Computed values

[r²SCAN] Ba3Pb5 in Cmcm: resistivity × MFP, worst axis = 47.2 ×10⁻¹⁶ Ω m²
[r²SCAN] ScSi2Y3 in Immm: resistivity × MFP, worst axis = 52.2 ×10⁻¹⁶ Ω m², degree of transport spin polarisation = 38 %
[r²SCAN] IrMgSn in P4/nmm: resistivity × MFP, worst axis = 18.5 ×10⁻¹⁶ Ω m²
[r2SCAN+rVV10] Bi2In4Sn3 in C2/m: resistivity × MFP, worst axis = 16.6 ×10⁻¹⁶ Ω m²